Computed values

1. Heusler Co2MnGe(110) on a cubic Cu3TaSe4(110) substrate: r²SCAN+rVV10 (remark: this method failed a lab check: work of separation) work of separation 1.38 J/m²
2. Br8 Ce1 K2 Pb1 [P2/m]: r²SCAN+rVV10 field gradient Vzz (K) 1.14 ×10²¹ V/m², field gradient's asymmetry (K) 0.87, quadrupole coupling size (K) 1.66 MHz, highest NQR line (K) 0.928 MHz, field gradient Vzz (Pb) -34.4 ×10²¹ V/m², field gradient's asymmetry (Pb) 0.25
3. Ir1 La2 Y1 [Pnma]: DFT (r2SCAN) magnetic moment 0.11 μB per atom
4. Ag1 Bi4 La2 Rh1 [P-4m2], neutral lanthanum on the silver site (LaAg), supercell size: 32 atoms: BEEF-vdW density of states within about 0.4 eV of the Fermi level 0.628 states/eV per atom